Simulation summary

compound	symmetry	system	method	result
Cu2SnTe3	Imm2	at 300 K	r2SCAN+rVV10	cubic forces at classical thermal displacements percent of harmonic 22; four phonon percent of heat carrying phonons scattering 18; tunnelling percent of conductivity 1
ZrNiZn2	No. 59	-	r²SCAN	resistivity times mean free path along worst axis 19.1 ×10⁻¹⁶ Ω m²
ScRhPtSn	No. 216	-	r²SCAN	states at the Fermi level 0.56 per eV per atom
Tl3PdF6	No. 87	-	r²SCAN	net magnetic moment 0.0 μB per atom